Hg3VSe2F6 (C2/m)
functional: r²SCAN+U+rVV10
site-projected magnetic moment of V: 0.79 μB

Sc6MnIn2 (P-62m)
functional: r²SCAN
site-projected magnetic moment of Mn: -3.65 μB
site-projected magnetic moment of In: -0.05 μB

Cs2CrCl5·4H2O (C2/c)
functional: r²SCAN+U
site-projected magnetic moment of Cr: 2.47 μB

NpPuS3 (Pnma)
functional: r²SCAN
site-projected magnetic moment of Np: 3.59 μB
site-projected magnetic moment of Pu: 4.78 μB

Li4NiCo3(PO4)4 (Pm)
functional: r²SCAN+U
site-projected magnetic moment of Ni: -1.73 μB

NiRhPt2 (P4/mmm)
functional: r²SCAN
site-projected magnetic moment of Ni: 1.03 μB
site-projected magnetic moment of Rh: 0.97 μB
site-projected magnetic moment of Pt: 0.45 μB

Ni2HfSi (P63/mmc)
functional: r²SCAN
site-projected magnetic moment of Ni: 0.07 μB

Sc5MgBi3 (P63/mcm)
functional: r²SCAN
site-projected magnetic moment of Mg: 0.12 μB
site-projected magnetic moment of Bi: -0.06 μB

Na3Pu2SbSe6 (C2/m)
functional: r²SCAN+rVV10
site-projected magnetic moment of Pu: 4.82 μB

EuAl4S7 (Pmn21)
functional: r²SCAN
site-projected magnetic moment of Eu: 6.91 μB

Sc5Co4Pt (P4/mmm)
functional: r²SCAN
site-projected magnetic moment of Pt: 0.04 μB

Ba4IrGa (C2/c)
functional: r²SCAN
site-projected magnetic moment of Ir: 0.03 μB
site-projected magnetic moment of Ga: 0.17 μB

La2Mn2Co15 (R-3m)
functional: r²SCAN
site-projected magnetic moment of La: -0.26 μB
site-projected magnetic moment of Mn: 3.52 μB

Ce3PuO4Cl4 (P4mm)
functional: r²SCAN+U
site-projected magnetic moment of Pu: 4.41 μB

V4Cr3Co (Pmmm)
functional: r²SCAN
site-projected magnetic moment of Co: 1.34 μB

KNaPuF6 (P-31c)
functional: r²SCAN+U
site-projected magnetic moment of Pu: 3.51 μB